Calculated properties

Calculations on monoclinic Y$_{2}$CaSi$_{2}$S$_{8}$ in Cc, #9 with r2SCAN yield an elastic constant (C44) of 12.5 GPa, an elastic constant (C55) of 12.4 GPa, an elastic constant (C66) of 19.8 GPa, an elastic constant (C15) of 2.0 GPa, an elastic constant (C25) of 2.7 GPa and an elastic constant (C35) of -0.9 GPa.
With r2SCAN, we obtain for trigonal In$_{2}$BaGe$_{2}$ in P$\bar{3}$m1, #164 an elastic constant (C11) of 97.0 GPa, an elastic constant (C12) of 23.1 GPa, an elastic constant (C13) of 25.0 GPa, an elastic constant (C33) of 78.8 GPa, an elastic constant (C44) of 20.2 GPa and an elastic constant (C14) of 4.8 GPa.